* Rb3ThPu2S6 (C2/m): r2SCAN+rVV10 sizes of spin moments (with spin-orbit coupling, Pu) 4.81 μB, net spin moment (with spin-orbit coupling) 10.68 μB per formula unit
* Pu2F5 (C2/c): r2SCAN sizes of spin moments (with spin-orbit coupling, Pu) 4.64 μB
* Cm(OH)2Cl (P2_1/m): r2SCAN sizes of spin moments (with spin-orbit coupling, Cm) 6.31 μB
* TlMnFe2Br8 (Cm): r2SCAN+U+rVV10 sizes of spin moments (with spin-orbit coupling, Mn) 4.46 μB, net spin moment (with spin-orbit coupling) 3.99 μB per formula unit
* K3BiPu3S8 (R-3m): r2SCAN+rVV10 sizes of spin moments (with spin-orbit coupling, Pu) 4.32 μB, net spin moment (with spin-orbit coupling) 13.54 μB per formula unit
* Sr8InBi5 (I-4): r2SCAN+rVV10 sizes of spin moments (with spin-orbit coupling, In) 0.62 μB, net spin moment (with spin-orbit coupling) 2.09 μB per formula unit
* BiCuF6 (R-3): r2SCAN sizes of spin moments (with spin-orbit coupling, Cu) 1.17 μB
* Ba2CuZnSb2F14 (C2/c): r2SCAN sizes of spin moments (with spin-orbit coupling, Cu) 0.76 μB, net spin moment (with spin-orbit coupling) 1.00 μB per formula unit